Computed values

Bi2PoTe2 (C2/m), temperature: 300, doping: 20 | r²SCAN with spin-orbit coupling | inertial (conductivity) effective mass at 300 K with 10²⁰ electrons/cm³: 0.22 m_0 | transport effective mass of holes for p = 10²⁰ cm⁻³ at 300 K: 0.14 m_0 | p-type power factor maximised over carrier concentration at 300 K for a 10 fs scattering time: 17.6 μW/(cm K²) | doping-optimized p-type power factor along the most favorable axis at 300 K for a 10 fs scattering time: 25.8 μW/(cm K²)